HSE06 hybrid DFT predicts that Ag$_2$PaF$_8$ in Fmm2 has a computed smallest direct band-gap energy E$_g$,dir of 0.35 eV.

HSE06 hybrid DFT predicts that Sc$_2$SnGeO$_7$ in Cm has an atomic volume of 13 Å^3/atom.

r2SCAN+rVV10 gives TiAl(101) on LiCl(110) (rock salt structure) an interfacial distance of 2.41 Å.

DFT-LDA predicts that Ti$_2$NiZn$_5$ in I4/mmm has a density of electronic states g(E) within roughly 0.4 eV on either side of the Fermi level of 0.655 states/eV per atom.

r2SCAN meta-GGA gives LuNiGa2 in Cmcm an atomic volume of 16 Å^3/atom.

r2SCAN+rVV10 gives K$_2$USnTe$_4$ in P2/m a number of electrons in occupied 3p states per K atom of 6.0, a K 3p-band center vs. VBM (occupied states) of -14.15 eV, a number of electrons in occupied 6d states per U atom of 2.4, a number of electrons in occupied 5f states per U atom of 2.9, a U 5f-band center vs. VBM (occupied states) of -0.69 eV and a number of electrons in occupied 5s states per Sn atom of 1.9.

r2SCAN meta-GGA gives TaV2P in Cmcm a N(E$_F$) of 0.49 per eV per atom.

r2SCAN+rVV10 gives Cu$_2$ZnMnTe$_4$ in I$\bar{4}$2m (remark: metallic, and in good metals electrons carry most of the heat) a Pugh's ratio B/G of 5.43, a speed of longitudinal sound waves of 3.35 km/s, a shear sound velocity of 1.29 km/s, a v$_m$ of 1.46 km/s, a Debye temp. of 145 K and an amorphous limit of the lattice thermal conductivity of 0.37 W m⁻¹ K⁻¹.

r2SCAN+rVV10 predicts that GdDyS$_2$Cl$_2$ in Pmm2 has a m$_e$* of 7.80 m₀.

r2SCAN+rVV10 gives RbHgBr$_3$ in P4/mmm a bulk elastic modulus of 26 GPa.

r2SCAN+rVV10 with HSE06 band edges predicts that a P-for-S substitution (PS) in Cs$_2$Ba$_3$Cu$_2$Sb$_2$S$_{10}$ in C2/m (site 8j at 0.06 0.14 0.74, in the growth that favours it most) has a defect formation energy at the valence band maximum (q = +1) of 1.71 eV, a defect formation energy at the valence band maximum (q = 0) of 2.18 eV, a defect formation energy at the valence band maximum (q = -1) of 3.59 eV, a defect formation energy at the valence band maximum (q = -2) of 5.15 eV and a defect formation energy at the valence band maximum (q = -3) of 6.88 eV.

r2SCAN+rVV10 gives RbMgAsI$_6$ in P312 a DOS effective mass m$_d$* of the conduction band of 3.1 m₀, a N$_C$ (300 K) of 1.4e+20 per cm³, an energy separation to the next conduction band of 0.15 eV, a m$_h$ of 8.8 m₀, a DOS effective mass m*$_{DOS}$ (holes) of 16 m₀ and an effective DOS N$_v$ (T = 300 K) of 1.5e+21 per cm³.